Calculated properties

We ran OFR2 on Ge5C [I-4m2] and found that its cell volume V (Z = 2) is 223.8 Å³.

We ran DFT-r2SCAN on NbLaS4 [I41/a] and found that its cell volume V (24 atoms) is 602.8 Å³.

We ran DFT-HSE06 on Au2RbCsSSe [Amm2] and found that its cell volume V is 463.8 Å³ and its number of formula units Z is 2.

We ran DFT-PBEsol on RbCs2AsBr6 [Fm-3m] and found that its cell volume V (40 atoms) is 1558 Å³.

We ran r²SCAN+U on NiLiRbF6 [F-43m] and found that its cell volume V is 493.6 Å³ and its number of formula units Z is 4.

When Ga4Cr [Im-3m] is calculated with DFT-PBEsol, the cell volume V (Z = 2) is 173.8 Å³ and the volume per atom is 17.38 Å³.

We ran r²SCAN+rVV10 on Bi2K2SeS3 [P1] and found that its cell volume V is 239.0 Å³ and its number of formula units Z is 1.

We ran DFT-PBEsol on ScLaSb [P4/nmm] and found that its cell volume V (6 atoms) is 165.2 Å³ and its volume per atom is 27.53 Å³.

When GaAl3Mg2Te8 [C2] is calculated with MACE-MPA-0+D3(BJ) (machine-learned potential), the cell volume V (28 atoms) is 895.2 Å³.

We ran DFT-r2SCAN on RhTeS2 [R-3m] and found that its cell volume V (hexagonal axes, Z = 3) is 254.2 Å³.

We ran PET-OMAD-S+D3(BJ) (machine-learned potential) on In2Sc2GaN5 [R3m] and found that its cell volume V (hexagonal axes) is 333.1 Å³ and its number of formula units Z is 3.

When Ni2Ti3Si3Ge [Cm] is calculated with r²SCAN+rVV10, the cell volume V (18 atoms) is 246.3 Å³.